First-principles data

Formula & Space group & Method & Remark & Result \\
\hline
Gd1 Nd1 O6 V2 & P4/mmm & MACE-MPA-0 (machine-learned potential) & - & unit-cell volume 121.1 Å³; number of formula units Z 1; volume per atom 12.11 Å³ \\
Cr1 Nb4 O20 Si1 V2 & P2 & r2SCAN+rVV10 & - & unit cell volume (28 atoms) 350.6 Å³ \\
La2Ni3PdAs4 & P-4m2 & r²SCAN & - & unit-cell volume 176.7 Å³; number of atoms in the cell 10 \\
Mg1 O5 Si2 & Cmcm & r²SCAN & - & unit cell volume 303.4 Å³; number of formula units Z 4 \\
Al1 As2 Ga2 N1 & I4̄m2 & SOGGA11 & - & cell volume V (12 atoms) 220.3 Å³ \\
IrCo3 & P-6m2 & PBEsol & - & volume of the unit cell 46.53 Å³; number of atoms in the cell 4 \\
Li1 O6 Ta2 & Cmmm & r²SCAN & - & cell volume V 435.2 Å³; number of atoms in the cell 36 \\
Co4 In1 Mn1 & F4̄3m & r²SCAN & - & unit-cell volume (Z = 4) 311.5 Å³ \\
K1 Li1 S1 & P4/nmm & HSE06 & - & volume of the unit cell 129.2 Å³; number of formula units Z 2 \\
TaWNb4 & Cmmm & PBEsol & - & unit cell volume (Z = 2) 205.9 Å³; volume per atom 17.16 Å³ \\
Nb1 S4 W1 & P6̄m2 & rev-vdW-DF2 & - & unit-cell volume 112.0 Å³; number of formula units Z 1 \\
Cu1 In3 Si2 & Cmcm & r²SCAN & - & unit cell volume 3116 Å³; number of formula units Z 24 \\
ordered Ac₂Te₂.₅S₀.₅ & P2₁/m & r2SCAN+rVV10 & - & unit cell volume (20 atoms) 724.8 Å³ \\
Rh1 Sc6 Te2 & P6̄2m & r²SCAN & - & volume of the unit cell 198.5 Å³; number of atoms in the cell 9 \\
double perovskite Ca₂ScNbO₆ & - & r²SCAN & - & unit cell volume (20 atoms) 243.6 Å³; volume per atom 12.18 Å³ \\
tetragonal BaTiO₃ & - & SevenNet-0+D3(BJ) (machine-learned potential) & - & unit cell volume (Z = 1) 65.56 Å³; volume per atom 13.11 Å³ \\
Ag1 F6 Sn1 & P1̄ & WC & doubtful: it relaxed to a cell whose proportions differ from the given one's by over 8% & unit cell volume 111.1 Å³; number of formula units Z 1 \\
Co1 Fe1 Ni1 Pd1 & Pmmm & PBEsol & - & unit cell volume (4 atoms) 47.10 Å³ \\
La2 O6 Pb1 Sn1 & P4/mmm & PBEsol & - & cell volume (Z = 1) 151.3 Å³ \\
Hf1 O5 W1 & Pmc2₁ & MACE-MPA-0 (machine-learned potential) & - & volume of the unit cell 251.3 Å³; number of formula units Z 2 \\
As2 Mg2 O8 Sr1 & R3̄ & PBEsol & - & unit cell volume (hexagonal axes) 471.0 Å³; number of atoms in the cell 39 \\
TlCdBr3 & Pnma & PBEsol & - & unit cell volume 582.0 Å³; number of atoms in the cell 20 \\
TiSnS3Se & Pm & HSE06+D3(BJ) & - & volume of the conventional unit cell (6 atoms) 125.1 Å³ \\
In1 Pb1 Pd1 & Ima2 & MACE-MPA-0 (machine-learned potential) & - & conventional cell volume 271.1 Å³; number of atoms in the cell 12 \\
H3 Na1 Pd1 & Pm3̄m & r²SCAN & - & unit cell volume 45.80 Å³; number of atoms in the cell 5 \\
La4 P1 Zn5 & P2₁/m & r²SCAN & - & cell volume V 986.0 Å³; number of atoms in the cell 40 \\
HoB2 & P6/mmm & PBE & - & volume of the conventional unit cell 35.73 Å³; number of atoms in the cell 3 \\
Au1 S1 Sb1 & Pnma & r2SCAN+rVV10 & - & unit-cell volume 309.8 Å³; number of atoms in the cell 12; volume per atom 25.82 Å³ \\
O5 Po2 Rb2 & Pba2 & r²SCAN & - & cell volume 344.9 Å³; number of formula units Z 2 \\
WTiO4 & P-6m2 & PBE+D3(BJ) & - & unit-cell volume (Z = 1) 68.41 Å³ \\
Mo5 W1 & P4/mmm & r2SCAN+SOC & - & cell volume 94.08 Å³; number of atoms in the cell 6 \\
Rb2 S4 Sn1 Sr1 & I4̄2m & PBEsol+D3 & - & unit-cell volume (16 atoms) 441.1 Å³ \\